{"compound": "F12 Fe3 K4", "space_group": "C2/m, #12", "method": "r²SCAN+U", "gap slope with pressure [meV/GPa]": -14.7, "calculated gap slope with log volume [eV]": 0.70, "calculated least direct gap slope with log volume [eV]": 0.30, "log moment slope with log volume": 0.03, "hydrostatic bulk modulus [GPa]": 47.4}
{"compound": "CsCd4As3", "space_group": "P4/mmm", "method": "r²SCAN+rVV10", "gap slope with pressure [meV/GPa]": -13.0, "calculated gap slope with log volume [eV]": 0.41, "calculated least direct gap slope with log volume [eV]": 0.41, "hydrostatic bulk modulus [GPa]": 32.0}
{"compound": "bismuth thiophosphate", "space_group": "P21/c, #14", "method": "r²SCAN+rVV10", "gap slope with pressure [meV/GPa]": -78.0, "calculated gap slope with log volume [eV]": 1.40, "calculated least direct gap slope with log volume [eV]": 1.03, "hydrostatic bulk modulus [GPa]": 18.0}
{"compound": "Ba5 Co5 O14", "space_group": "C2, #5", "method": "r²SCAN+U", "gap slope with pressure [meV/GPa]": -13.0, "calculated gap slope with log volume [eV]": 1.40, "calculated least direct gap slope with log volume [eV]": 1.34, "log moment slope with log volume": 0.77, "hydrostatic bulk modulus [GPa]": 108}
{"compound": "CsEuPSe4", "space_group": "P21/m", "method": "r²SCAN+rVV10", "gap slope with pressure [meV/GPa]": -60.7, "calculated gap slope with log volume [eV]": 1.00, "calculated least direct gap slope with log volume [eV]": 1.00, "log moment slope with log volume": 0.00, "hydrostatic bulk modulus [GPa]": 16.5}
{"compound": "calcium metatantalate", "space_group": "C2/m, #12", "method": "r²SCAN", "gap slope with pressure [meV/GPa]": 3.3, "calculated gap slope with log volume [eV]": -0.34, "calculated least direct gap slope with log volume [eV]": -0.34, "hydrostatic bulk modulus [GPa]": 103}
{"compound": "F8 Mg1 Sc2", "space_group": "C2/m, #12", "method": "r²SCAN", "gap slope with pressure [meV/GPa]": 4.9, "calculated gap slope with log volume [eV]": -0.36, "calculated least direct gap slope with log volume [eV]": 0.08, "hydrostatic bulk modulus [GPa]": 73.2}
{"compound": "Cr2 F6 O1 V2", "space_group": "Fd-3m, #227", "method": "r²SCAN+U", "gap slope with pressure [meV/GPa]": 29.1, "calculated gap slope with log volume [eV]": -3.26, "calculated least direct gap slope with log volume [eV]": -3.20, "log moment slope with log volume": 0.09, "hydrostatic bulk modulus [GPa]": 112}